Simulation summary

Crystal & Symmetry & Case & Functional & Result & expt. \\
\hline
wurtzite zinc monoxide & #186 & temperature: 300 & r²SCAN & lattice thermal conductivity along the most conductive direction at room temperature (BTE, r2SCAN) 53.11 W m⁻¹ K⁻¹; direction-averaged phonon thermal conductivity of the isotopically pure crystal at room temperature from the Boltzmann transport equation with r2SCAN 53.21 W m⁻¹ K⁻¹; four-phonon scattering rate of heat-carrying phonons normalized to their total rate at room temperature (Boltzmann equation, r2SCAN functional) 14.4 %; Λ at κ_cum/κL = 0.5 (r2SCAN phonon BTE, 300 K) 121.2 nm; aa component of the lattice thermal conductivity tensor at room temperature (BTE with r2SCAN force constants) 45.52 W m⁻¹ K⁻¹; κL along b at room temperature (r2SCAN, phonon BTE) 45.52 W m⁻¹ K⁻¹ & thermal conductivity 60 W/(m K) (wurtzite, in the basal plane) \\
Ag2CdSnSeS3 & #7 & temperature: 300 & r2SCAN+rVV10 & lattice thermal conductivity along the most conductive direction at room temperature (BTE, r2SCAN) 0.49 W m⁻¹ K⁻¹; direction-averaged phonon thermal conductivity of the isotopically pure crystal at room temperature from the Boltzmann transport equation with r2SCAN 0.46 W m⁻¹ K⁻¹; four-phonon scattering rate of heat-carrying phonons normalized to their total rate at room temperature (Boltzmann equation, r2SCAN functional) 34.5 %; Λ at κ_cum/κL = 0.5 (r2SCAN phonon BTE, 300 K) 13.4 nm; aa component of the lattice thermal conductivity tensor at room temperature (BTE with r2SCAN force constants) 0.49 W m⁻¹ K⁻¹; κL along b at room temperature (r2SCAN, phonon BTE) 0.44 W m⁻¹ K⁻¹ & - \\
Li2CdSiTe4 & #121 & - & r²SCAN & lattice thermal conductivity along the most conductive direction at room temperature (BTE, r2SCAN) 4.09 W m⁻¹ K⁻¹; lattice thermal conductivity enhancement on isotopic purification at room temperature (r2SCAN) 2.2 % & - \\
Li7TaO6 & #1 & temperature: 300 & r²SCAN & lattice thermal conductivity along the most conductive direction at room temperature (BTE, r2SCAN) 3.50 W m⁻¹ K⁻¹; direction-averaged phonon thermal conductivity of the isotopically pure crystal at room temperature from the Boltzmann transport equation with r2SCAN 3.22 W m⁻¹ K⁻¹; four-phonon scattering rate of heat-carrying phonons normalized to their total rate at room temperature (Boltzmann equation, r2SCAN functional) 16.9 %; Λ at κ_cum/κL = 0.5 (r2SCAN phonon BTE, 300 K) 23.0 nm; aa component of the lattice thermal conductivity tensor at room temperature (BTE with r2SCAN force constants) 3.33 W m⁻¹ K⁻¹; κL along b at room temperature (r2SCAN, phonon BTE) 3.21 W m⁻¹ K⁻¹ & - \\
Zr6CI12 & #148 & - & r²SCAN & lattice thermal conductivity along the most conductive direction at room temperature (BTE, r2SCAN) 0.55 W m⁻¹ K⁻¹ & - \\
Ca2ZnN2 & #139 & - & r²SCAN & lattice thermal conductivity along the most conductive direction at room temperature (BTE, r2SCAN) 14.91 W m⁻¹ K⁻¹ & - \\